First-principles data

Q: What does SevenNet-0 (machine-learned potential) give for chalcopyrite AgInS2 [I-42d]?
A: The lowest zone-centre optic mode frequency (negative when imaginary) is 33.63 cm^-1.

Q: What does HSE06 give for IrO2 [P42/mnm] (+2% uniaxial strain along [100], other dimensions held)?
A: The lowest zone-centre optic mode frequency (negative when imaginary) is 186.6 cm^-1.

Q: What does r2SCAN give for Sc₃Ni₂Zn [P4/mmm] (+1.2% biaxial strain parallel to (100))?
A: The lowest zone-centre optic mode frequency (negative when imaginary) is 92.10 cm^-1.

Task: estimate the r2SCAN+D4 result for ordered Rb₀.₈K₀.₂H [R3̄m].
Answer: lowest zone-centre optic mode frequency (negative when imaginary) 35.02 cm^-1, ε_∞ (isotropic average) 2.650, directionally averaged long-wavelength refractive index 1.628 and optical anisotropy Δn (n_e − n_o) 0.001